- Cd5TeS4 [I-4m2], electrons: r2SCAN + SOC (remark: The undoped crystal's own electrons and holes change the coefficient by 10 μV/K or more up to 10¹⁸ per cm³ at 900 K, and the second set's often at heavier doping and lower temperature too. Those values hang on the gap, and on giving electrons and holes the same relaxation time. r2SCAN usually makes a gap too narrow. HSE06 gives these bands a gap of 1.21 eV) thermopower at 900 K for a doping level of 1e+18 cm⁻³ -372 uV/K, thermopower at 900 K for a doping level of 1e+19 cm⁻³ -205 uV/K, thermopower at 900 K for a doping level of 1e+20 cm⁻³ -74 uV/K
- (001)-oriented C2H20CuLi2N6O22P6 surface [No. 2], top layer H (out of LiH), then HN (out of HNO), H (out of CH), N, C (out of CH), O (out of HNO), H, Li (out of LiH) and HN: r2SCAN+rVV10 outward relaxation of surface H atoms relative to the slab center -1.55 angstrom
- ZrMoZn4 [No. 216], -0.5% biaxial strain in the (111) plane: LDA atomic volume 14.2 Å³/atom
- (114)-oriented UCo2B2 surface [No. 139], no spin: PBEsol surface energy per unit area 2.58 J/m2
- Ti5Ir3 [No. 123]: r2SCAN atomic volume 15.2 Å³/atom
- ZnCo2Se4 [No. 227]: r2SCAN EFG asymmetry parameter η at the Se site 0.00
- amorphous Al0.44Ti0.33Si0.17La0.06O1.75: r2SCAN+rVV10 (remark: a learned potential made the glass; this method failed its lab check; its conductivities tend to be low) thermal conductivity (Allen-Feldman, 100 K) 0.466 W/mK, thermal conductivity (Allen-Feldman, 150 K) 0.697 W/mK, thermal conductivity (Allen-Feldman, 200 K) 0.870 W/mK, thermal conductivity (Allen-Feldman, 250 K) 0.996 W/mK, thermal conductivity (Allen-Feldman, 400 K) 1.21 W/mK, thermal conductivity (Allen-Feldman, 500 K) 1.28 W/mK
- Ba2YCu2CoO7 [No. 47]: r2SCAN+U energy above hull (E_hull) 24 meV per atom, calculated density 6.30 g/cm3